First-principles data

Calculations on YPaRh2 in P21/m with r²SCAN yield a unit cell volume of 171.1 Å³ and a number of formula units Z of 2.
With PBE+D3(BJ), we obtain for Sn₂TiSe₆ in R3̄, rhombohedral a volume of the unit cell (hexagonal axes, 27 atoms) of 644.9 Å³.
With optB88-vdW, we obtain for Ba2ZrSnO6 in Fm-3m a cell volume V (40 atoms) of 586.8 Å³ and a volume per atom of 14.67 Å³.
With PET-MAD-S 1.6 (machine-learned potential), we obtain for ordered HgS₀.₅Se₀.₅ in P6₃mc, hexagonal a unit-cell volume of 223.6 Å³ and a number of atoms in the cell of 8.